Calculated properties

PdPt3Ga4 (space group R3)
functional: r²SCAN
shear modulus: 63.3 GPa
Young modulus: 170 GPa
Poisson's ratio ν: 0.34
mass per unit volume: 13.6 g/cm3
inverse volume compressibility: 178 GPa
universal elastic anisotropy index: 0.01

Heusler Pd2ScSn (space group No. 225)
functional: r2SCAN+rVV10, quasi-harmonic to first order
average linear CTE at 300 K (r2SCAN): 15.4 10⁻⁶/K
average linear thermal expansion coefficient from 300 to 1000 K calculated with r2SCAN: 15.8 10⁻⁶/K
r2SCAN-calculated mean Grüneisen constant at 300 K: 2.78
isochoric temperature derivative of pressure at 300 K from r2SCAN: 6.48 MPa/K

NiGe(101) on PbI2(0001) [4H polytype]
functional: r2SCAN+rVV10 with HSE06 band edges
remark: this method failed a lab check: a barrier's change between two metals on one substrate
Schottky barrier Φ_p: 2.08 eV

ML ZrS2 supported on TiS2
functional: r2SCAN+rVV10
energy per unit area to separate the interface into unrelaxed slabs: 0.245 J/m^2
interfacial separation d_int: 3.25 Å
contact work function: 5.99 eV
vacuum level shift on adding the 2D layer: -0.0585 eV

Mg14NiO16V (space group No. 47)
functional: r2SCAN+U
nearest-neighbour bond length d(Mg–O): 2.07 Å
nearest-neighbour bond length d(Ni–O): 2.07 Å
nearest-neighbour bond length d(V–O): 2.11 Å

AlTa2O6 (space group P21/c)
functional: r2SCANh
formation enthalpy: -3.09 eV/atom

Zr3PdZn2 (space group P4mm)
functional: GGA-PBEsol
D(E) averaged from about 0.2 eV below to about 0.2 eV above E_F: 0.704 states/eV per atom
G_Hill: 44.77 GPa
VRH Young's modulus: 119.8 GPa
C11: 157.1 GPa
C12: 99.81 GPa
C13: 111.5 GPa

AlCuSr (space group No. 129)
functional: r²SCAN
electric field gradient V_zz at Sr: 2.77 ×10²¹ V/m²
η of the EFG at Sr: 0.00
Sr quadrupolar coupling magnitude: 20.4 MHz
highest ν_NQR(Sr): 3.41 MHz
electric field gradient V_zz at Cu: 0.99 ×10²¹ V/m²
η of the EFG at Cu: 0.00